DFT results

[HSE06] ordered Hf0.5Zr0.5O2 [Pc, #7], Al-on-Hf substitution paired with a Si-on-Hf substitution (AlHf–SiHf), an ordered alloy: E(−/0) - E_VBM = 0.98 eV, E_CBM - E(−/0) = 4.61 eV
[SevenNet-l3i5+D3(BJ) (machine-learned potential)] ScFBrI [R3m]: G_VRH = 5.19 GPa, Hill Young's modulus EH = 14.49 GPa, elastic modulus C11 = 50.96 GPa, elastic modulus C12 = 45.52 GPa, elastic modulus C13 = 4.35 GPa, elastic modulus C33 = 28.27 GPa
[r2SCAN+U] MnNiO6Y2 [P2_1/c, #14]: root-mean-square displacement of Y along one axis at 0 K = 0.035 Å, root-mean-square displacement of Ni along one axis at 0 K = 0.037 Å, root-mean-square displacement of Mn along one axis at 0 K = 0.033 Å, root-mean-square displacement of O along one axis at 0 K = 0.053 Å
[r2SCAN+rVV10 with HSE06 band edges] orthorhombic S3Sb2, F-on-S substitution (FS), site 4c at 0.38 0.25 0.56 (remark: further charges may be stable): FWHM at 300 K of the luminescence from hole capture by a centre of charge -1 = 0.46 eV
[r2SCAN+rVV10] Ga5PAsSb3 [R3m]: ΔEf = -0.3 eV per atom
[DD-RSH-CAM with spin-orbit coupling] Zn2Ti3O8 [P-4]: computed difference between the lowest direct and fundamental band gaps (E_dir − Eg) in DD-RSH-CAM = 0.26 eV
[r²SCAN] SrTiTeO6 [P312]: effective mass of electrons = 0.96 m₀
[r²SCAN] HfIrRuZr [F-43m, #216]: magnetic moment = 0.2 μB/atom
[r²SCAN] BaFLiS [P4/nmm, #129]: min. optical phonon freq. at Γ (imag. as negative) = 82.10 cm-1, average electronic part of the relative permittivity = 3.593, n_avg (long-wavelength limit, mean over directions) = 1.895, birefringence Δn (ne − no) = -0.067
[SOGGA11] Ag2ZnIn [I-4m2]: volume per atom = 19 A^3/atom
[r²SCAN] Cu2SiTe3(010) slab [Pnnm, #58]: surface energy = 0.2 J/m^2
[MACE-MPA-0 (machine-learned potential)] CoNiSi2 [Pmn21]: volume per atom = 12 A^3/atom
[r²SCAN] Mn2P2Ra [I4/mmm, #139]: bulk modulus K = 53 GPa
[PBEsol on HSE06 bands] zincblende MgSe [F-43m, #216], electrons in the conduction band: m*_DOS (all valleys, 300 K) = 0.21 m₀, effective DOS N_eff (T = 300 K) = 0.24 ×10¹⁹ per cm³, S (model, 1e18 cm⁻³, 300 K) = -250 uV/K, highest model-predicted power factor (PF) at 300 K = 3.5 μW/(cm K²), electronic dielectric constant = 4.20, low-frequency dielectric constant ε(0) = 6.7
[optB88-vdW] C2LaNi [Amm2, #38]: ΔEf = -0.3 eV per atom
[HSE06] Li as an interstitial at the interface of Ge on Si0.25Ge0.75(001), 1.59×10¹⁴ per cm² (remark: the alloy is an ordered stand-in): E_rel of an interstitial in the Si0.25Ge0.75 interior vs. the main interface site = -0.05 eV, energy difference, interfacial interstitial minus principal interface site = 0.00 eV, energy of the interstitial configuration in the interior of germanium, measured from the primary interface site = 0.03 eV
[BEEF-vdW] Cl6GeMnTl2 [R-3, #148] (remark: not the ground state): harmonic average of the effective mass of holes over crystal directions = 0.494 m₀, largest local spin magnetic moment μ_spin = 4.403 Bohr magnetons
[HSE06] Bi2KO12Os2ScTi [R3, #146]: computed direct band gap = 1.78 eV, ρ_calc = 7.57 g/cm^3, energy relative to the most stable decomposition products = 93 meV per atom
[r²SCAN] Ca2Pd3PtSi4 [P-4m2, #115]: elastic shear modulus = 35.6 GPa, E-modulus = 96.8 GPa, Poisson coefficient = 0.36, ρ_calc = 6.74 g/cm^3, bulk modulus (K) = 115 GPa, universal anisotropy index (5G_V/GR + KV/KR − 6) = 1.2
[r2SCAN + SOC] calcium ferrite-type Al2CaO4, mobile holes (h⁺): Seebeck coefficient α for a doping density of 1e+18/cm³ at 600 K = 730 uV/K, Seebeck coefficient α for a doping density of 1e+19/cm³ at 600 K = 532 uV/K, Seebeck coefficient α for a doping density of 1e+20/cm³ at 600 K = 336 uV/K, Seebeck coefficient α for a doping density of 1e+21/cm³ at 600 K = 158 uV/K
[r2SCAN+rVV10 with HSE06 band edges] monoclinic CaAl4O7(100) covered by tetragonal FeF2(101): valence band step from CaAl4O7 to FeF2 = 2.22 eV, conduction band step from CaAl4O7 to FeF2 = 0.0526 eV
[r2SCAN+rVV10 with HSE06 band edges] rhombohedral Al2O3(0001) covered by rhombohedral LiCoO2(0001): valence band step from Al2O3 to LiCoO2 = 0.0243 eV, conduction band step from Al2O3 to LiCoO2 = -3.92 eV
[r2SCAN+rVV10] MgCd2Se3 [Imm2], (132) surface: surface energy = 0.5 J/m^2
[r2SCAN shifted to the HSE06 gap] RbNbO(SO4)2 [Pnma]: RI at 589 nm (along a) = 1.68, b-axis refractive index at 589 nm = 1.70, RI at 589 nm (along c) = 1.73